| Compound | Space group | System | Method | Remark | Result |
|---|---|---|---|---|---|
| LaxBi1−xScO3 (x = 0.5)/SrTiO3 heterojunction, coherently strained to (001)-oriented AgTaO3 | - | - | a dielectric-dependent hybrid + SOC | this method failed a lab check: barrier for electrons | electron barrier from the first layer into the second -1.014 eV |
| O3ScV | No. 148 | - | r2SCAN+U | - | density 4.37 g/cm³; energy above competing phases 46 meV/atom |
| ScTaTi2 | No. 123 | - | DFT (r2SCAN) | - | resistivity times mean free path along worst axis 15.4 ×10⁻¹⁶ Ω m²; spin polarisation of current -7 % |
| orthorhombic MgGeN2 | Pna21 | holes | HSE06 + SOC | - | highest power factor over relaxation time (with a coefficient of at least 100 microvolt per K, 300 K) 7.8 ×10¹⁰ W/(m K² s) |
| ZnS2 | Pa-3 | - | DFT (r2SCAN) | - | field gradient Vzz (Zn) 0.41 ×10²¹ V/m²; field gradient's asymmetry (Zn) 0.00; quadrupole coupling size (Zn) 1.22 MHz; highest NQR line (Zn) 0.367 MHz; field gradient Vzz (S) 23.3 ×10²¹ V/m²; field gradient's asymmetry (S) 0.00 |
| double perovskite NiO6Sr2Te | No. 12 | - | r2SCAN+U | - | mean Bader basin volume (Sr) 15.7 Å³; mean Bader basin volume (Ni) 8.6 Å³; mean Bader basin volume (Te) 8.1 Å³; mean Bader basin volume (O) 12.7 Å³ |
| B3FN2O | No. 8 | - | the Bethe-Salpeter equation (on r2SCAN's bands) | - | binding energy of the lowest singlet exciton by the Bethe-Salpeter equation 1.562 eV; height of the first bright exciton above the lowest singlet 0.000 meV; separation of the lowest singlet from the first that isn't dark 0.000 meV; total oscillator strength of the first bright exciton 9.16 per nm³; best-polarised oscillator strength of the first bright exciton 27.5 per nm³; height of the lowest singlet exciton above the lowest triplet 139.2 meV |
| LaPdSb2 | No. 129 | - | r2SCAN+rVV10 | - | elastic constant (C11) 120 GPa; elastic constant (C12) 51.5 GPa; elastic constant (C13) 51.0 GPa; elastic constant (C33) 100 GPa; elastic constant (C44) 27.6 GPa; elastic constant (C66) 35.2 GPa |
| CSTi3 | No. 63 | - | DFT (r2SCAN) | - | interband ε2 (0.5 eV) 59; interband ε2 (0.75 eV) 59; interband ε2 (1 eV) 50; interband ε2 (1.25 eV) 37; interband ε2 (1.5 eV) 27; interband ε2 (2 eV) 20 |
| Al2CoCu | No. 139 | -1% uniaxial strain along [110] | DFT (r2SCAN) | - | mean transverse strain 0.373 % |
| As3Ni4Y2Zn | No. 115 | neutral V_Ni defect (site 1 of 3), 30-atom cell | DFT (r2SCAN) | - | density of states within about 0.4 eV of the Fermi level 0.507 states/eV per atom |
| Si-Y-O-N glass (cation ratio Si:Y = 61:39, N/(N+O) = 0.14) | - | - | r2SCAN+rVV10 | a learned potential made the glass; this method failed its lab check; its conductivities tend to be low | Allen-Feldman thermal conductivity (600 K) 0.918 W/(m K) |
| LaSF(001) covered by YNiSb(100) | - | - | r2SCAN+rVV10 | - | work of separation 1.22 J/m²; shortest distance across 2.33 Å; interface dipole -0.65 eV |
| Ba2ZnO3 | C2/c | - | r2SCAN+D3(BJ) | doubtful: it includes the strain energy of another functional's geometry | formation energy -2.50 eV/atom |
| Ni5S4 | No. 121 | - | DFT (r2SCAN) | - | plasma frequency 3.24 eV; rms Fermi velocity 2.63 ×10⁵ m/s; resistivity times mean free path 13.1 ×10⁻¹⁶ Ω m²; lowest plasma frequency 2.96 eV; highest plasma frequency 3.37 eV; resistivity times mean free path along best axis 12.2 ×10⁻¹⁶ Ω m² |
| Fe3SnU2 | No. 194 | - | DFT (PBEsol) | doubtful | density 13.44 g/cm³; mean distance to the nearest neighbour 2.493 Å; lattice constant a 5.215 Å; lattice constant c 8.000 Å; mean distance from the Sn site to its 6 nearest neighbours 2.576 Å |
| AgMg5Se6 | No. 12 | - | DFT (r2SCAN) | - | volume 20.7 Å³/atom |
| CoO7P2Pd | No. 5 | - | r2SCAN+U | - | distance to the next valence band of its spin 0.00 eV |
| C6H5CuN4O2S | No. 14 | - | r2SCAN+rVV10 | - | elastic constant (C11) 62.7 GPa; elastic constant (C12) 13.0 GPa; elastic constant (C13) 22.9 GPa; elastic constant (C22) 36.0 GPa; elastic constant (C23) 12.8 GPa; elastic constant (C33) 17.8 GPa |
| KLaN2Ni | No. 59 | - | DFT (r2SCAN) | - | formation energy -0.61 eV/atom |
| film of ScAs on AlGaSb2(110) | - | - | r2SCAN with HSE06 band edges | this method failed a lab check: a barrier's change between two contacts on one III–V crystal; this method failed a lab check: a barrier's change between two nitrides or other such compounds on Si or Ge | electron barrier 0.62 eV; hole barrier 0.23 eV |
| Co2Sn2TaV | No. 6 | - | hybrid DFT (HSE06) | - | calculated least direct gap 1.42 eV; calculated band gap with spin-orbit coupling 1.28 eV; calculated least direct gap with spin-orbit coupling 1.40 eV |
| LiB22N22 | C2/m | - | r2SCAN+D4 | - | shear modulus 99 GPa; Young's modulus 242 GPa |
| InSnTe | No. 166 | free-standing 2D crystal, 2 layers | r2SCAN+D3(BJ) | - | surface electron affinity 4.43 eV |